According to hybrid DFT (HSE06), BaSi₆N₈O (Imm2) (-2.4% isotropic strain within the (001) plane) has a calculated band gap of 5.63 eV.

At the DFT (r2SCAN) level, Zr₅Rh₆In (Immm) shows a states at the Fermi level of 0.67 per eV per atom.

At the r2SCAN+rVV10 level, CsYCdSe₃ (Cmcm) (T = 600 K) shows a lattice thermal conductivity of 0.70 W/(m K), an isotopically pure lattice thermal conductivity of 0.70 W/(m K), a lattice thermal conductivity in 100 nm grains of 0.62 W/(m K), a lattice thermal diffusivity of 0.53 mm²/s, an isochoric heat capacity of 1.32 MJ/(m³ K) and a heat capacity weighted anharmonic linewidth percent of frequency of 4.7.

According to r2SCAN+U, CuCd₂V₂O₈ (P1̄) has a field gradient Vzz (Cu) of -9.40 ×10²¹ V/m², a field gradient's asymmetry (Cu) of 0.16, a quadrupole coupling size (Cu) of 50.0 MHz, a highest NQR line (Cu) of 25.1 MHz, a field gradient Vzz (Cd) of 3.64 ×10²¹ V/m² and a field gradient's asymmetry (Cd) of 0.66.

At the rev-vdW-DF2 level, LiFeP (P4/nmm) shows a density of 3.97 g/cm³, an energy above competing phases of -35 meV/atom and a states at Fermi level of 0.52 per eV per atom.

According to r2SCAN shifted to the HSE06 gap, CuMnPa2O8 (P1) has an onset of direct absorption at 1 per μm of 2.94 eV, a calculated onset above band gap of 0.16 eV, an onset of direct absorption at 10 per μm of 3.33 eV, a direct absorption at 589 nm of 0.00 per μm and an efficiency of an ideal solar cell 0.5 μm thick by direct absorption of 4.9 %.

According to r2SCAN+U, SrCa₃Cr₄O₈ (Pmm2) has a largest atomic moment of 2.80 μB, a magnetisation of 0.00 T and a lead of parallel spins over the best other order of -255 meV per magnetic atom.

At the DFT (r2SCAN) level, ordered ZnGa₂.₅Al₂.₅ (C2/m) shows an absorption of a small sphere in water (400 to 700 nm) of 3.5 μm²/μm³ and an absorption of a small sphere in water (700 to 1350 nm) of 1.3 μm²/μm³.

According to r2SCAN+rVV10, C₂₈H₂₂N₂O₁₈Sm₂ (P1̄) has a volume of 9.6 Å³/atom.

According to DFT (r2SCAN), Mg₁₇In₁₂ (I4̄3m) has an interband ε2 (0.5 eV) of 216, an interband ε2 (0.75 eV) of 137, an interband ε2 (1 eV) of 82, an interband ε2 (1.25 eV) of 64, an interband ε2 (1.5 eV) of 51 and an interband ε2 (2 eV) of 23.

According to r2SCAN+rVV10 with HSE06 band edges, a Pt₂Te₃(0001) [R3̄m]/CuAlO₂(011̄2) [R3̄m] Schottky contact (remark: this method failed a lab check: a barrier's change between two metals on one substrate) has an electron barrier of 2.13 eV and a hole barrier of 1.37 eV.

According to r2SCAN+rVV10, Na₂S(111) [Fm3̄m] with an Al(111) [Fm3̄m] overlayer has a shortest distance across of 2.46 Å and an interface dipole of 2.23 eV.